DFT results

Crystal, Symmetry, Functional, dip position in the reflection spectrum [nm], Reflectance at the dip [%]
AgZn₄Al₅, C2/m, r2SCAN meta-GGA, 560, 74
ReBe₂₂, Fd3̄m, r2SCAN meta-GGA, 580, 51
Ag₄SF₄, C2/m, r2SCAN meta-GGA, 580, 15
ScHf₃Cu₂, P4mm, r2SCAN meta-GGA, 610, 52
Ca₂TaPt₄Ga₃, P4̄m2, r2SCAN meta-GGA, 740, 54
TiPdPtCu, I4̄m2, r2SCAN meta-GGA, 450, 53
Ca2NiP, Amm2, r2SCAN meta-GGA, 410, 27
PdSbF6, Fm-3m, r2SCAN meta-GGA, 590, 1
Zn₃Ga₂Al₂, P1̄, r2SCAN meta-GGA, 570, 77
Li2Hg2In, P4/mbm, r2SCAN meta-GGA, 470, 70
Y₂AgSe, R3̄m, r2SCAN+rVV10, 580, 29
Sr₂CuNiN₂, Pmmm, r2SCAN meta-GGA, 420, 24
Pt₂SbS₄, I4₁/a, r2SCAN meta-GGA, 740, 34
Hf₂Si, I4/mcm, r2SCAN meta-GGA, 460, 44
Ca₂ZnGa₂, C2/m, r2SCAN meta-GGA, 420, 48
La₄AuSe₂S, P2/m, r2SCAN+rVV10, 470, 17
TiNb₂Pd, P4mm, r2SCAN meta-GGA, 400, 49
HfZrPdAu, P4mm, r2SCAN meta-GGA, 620, 44
TiSn, Pnma, r2SCAN meta-GGA, 410, 40
ScZrFeCo, P4mm, r2SCAN meta-GGA, 520, 47
TiV2W, Fm-3m, r2SCAN meta-GGA, 490, 49
Ca₂ZnSi₃, Imm2, r2SCAN meta-GGA, 540, 37
YCo₂GeSi, I4mm, r2SCAN meta-GGA, 550, 38
YNpAs₂, P4/mmm, r2SCAN meta-GGA, 620, 33